Calculated properties

Task: estimate the r²SCAN result for a neutral Ge vacancy in BaGe4O9 in P321 (site 6g at 0.15 0.66 0.59, Ge-rich).
Answer: energy of formation 9.0 eV

Task: estimate the N12 result for NiAs-type PdTe (+1% biaxial strain parallel to (0001), zero out-of-plane strain).
Answer: DOS within ~0.2 eV of EF 0.516 states/eV per atom, average band velocity magnitude at EF 5.824 10⁵ m/s, total energy per atom referenced to zero strain 2.884 meV per atom and average in-plane stress (σxx + σyy)/2 (tensile > 0) 2.335 GPa

Task: estimate the r²SCAN result for SrCa₂PdO₅ in #71.
Answer: bulk elastic modulus 128 GPa

Q: What does r²SCAN give for SrScIr₄ in #216?
A: The wavelength of the dip in reflectivity is 520 nm and the dip reflectivity R_dip is 68 %.